Simulation summary

rhombohedral Cl6KNa2Pr in R3
functional: r2SCAN+rVV10
remark: 4f levels left out
energy above hull: 63 meV/atom
density: 2.57 g/cm³

orthorhombic Ba2KNpO5 in Immm
functional: r2SCAN+U
energy above hull: 43 meV/atom
density: 5.94 g/cm³

KAuF4 in I4/mcm
functional: r2SCAN meta-GGA
energy above hull: 0.0 meV/atom
cohesive energy: 3.26 eV/atom
density: 5.08 g/cm³
formation energy with spin-orbit coupling: -1.985 eV/atom
experiment: density 5.07 g/cm³ (KBrF4 type, powder, X-ray density)

Sr3In2P4 in C2/c
functional: r2SCAN+rVV10
energy above hull: 16 meV/atom
cohesive energy: 3.82 eV/atom
density: 4.22 g/cm³
experiment: Sr3In2P4 (orthorhombic, Pnnm): density 4.28 g/cm³ (X-ray density)

triclinic C14H17N5O in P-1
functional: r2SCAN+rVV10
energy above hull: 278 meV/atom
cohesive energy: 4.72 eV/atom
density: 1.40 g/cm³

C5H12Cl2N4OZn in P-1
functional: r2SCAN+rVV10
energy above hull: 205 meV/atom
cohesive energy: 4.07 eV/atom
density: 1.83 g/cm³

monoclinic Ba2F8Ge in C2/m
functional: r2SCAN meta-GGA
energy above hull: 19 meV/atom
cohesive energy: 4.94 eV/atom
density: 4.94 g/cm³

orthorhombic FOSc in Fddd
functional: r2SCAN meta-GGA
energy above hull: 35 meV/atom
cohesive energy: 6.62 eV/atom
density: 3.81 g/cm³